Q: What does r²SCAN+rVV10 give for C7H7ClCuNO2 (P21/c, monoclinic)?
A: The average Bader charge of N is -1.31 e, the average Bader charge of H is 0.16 e, the average Bader charge of Cu is 0.64 e, the average Bader charge of C is 0.38 e, the average Bader charge of O is -1.24 e and the average Bader charge of Cl is -0.65 e.

Q: What does DFT-r2SCAN give for Fe3Ir2Pt (P4/mmm)?
A: The density of states at the Fermi energy is 0.55 per eV per atom.

Q: What does r²SCAN+rVV10 give for K7P4Zr (Pmn21, orthorhombic)?
A: The potassium 3p occupation number per atom is 6.0, the band center ε_3p − E_F of occupied K states is -14.41 eV, the zirconium 4d occupation number per atom is 2.9, the phosphorus 3p occupation number per atom is 4.4 and the band center ε_3p − E_F of occupied P states is -0.93 eV.

Task: estimate the DFT-r2SCAN result for NbPd2 (I4/mmm, tetragonal).
Answer: mean ε2 over 800–2500 nm (interband only, no Drude term) 18